Computed values

Within HSE06+BSE, RbAsCl3F (No. 1) (-1.5% biaxial strain in the (001) plane) is found to have a binding energy of the lowest direct exciton of 1.706 eV, an energy of the lowest bright exciton of 3.150 eV and a refractive index at 589 nm with excitons of 1.920.
LiSbF6 (Fm-3m) was studied in HSE06+BSE, where its binding energy of the lowest direct exciton equals 3.558 eV, its energy of the lowest bright exciton equals 4.874 eV and its refractive index at 589 nm with excitons equals 1.422.
C8H26Al2N4 (No. 2) was studied in G0W0+BSE, where its binding energy of the lowest direct exciton equals 1.224 eV, its energy of the lowest bright exciton equals 5.098 eV and its refractive index at 589 nm with excitons equals 1.664.
Within HSE06+BSE, C4H8N10O8 (No. 2) (+0.8% biaxial strain in the (010) plane) is found to have a binding energy of the lowest direct exciton of 2.191 eV and an energy of the lowest bright exciton of 2.179 eV.